- CaF2 in Pnma, F vacancy, site 4c at 0.48 0.25 0.84, in the growth that favours it most: r2SCAN with HSE06 band edges formation energy (charge +1, Fermi level at VBM) -6.69 eV, formation energy (charge 0, Fermi level at VBM) 0.70 eV, formation energy (charge -1, Fermi level at VBM) 9.13 eV
- vacancy-ordered double perovskite K2PtBr6, free holes: HSE06 + spin-orbit coupling Seebeck coefficient at 300 K and a carrier concentration of 1e+18 cm⁻³ 635 μV K⁻¹, Seebeck coefficient at 300 K and a carrier concentration of 1e+19 cm⁻³ 438 μV K⁻¹, Seebeck coefficient at 300 K and a carrier concentration of 1e+20 cm⁻³ 255 μV K⁻¹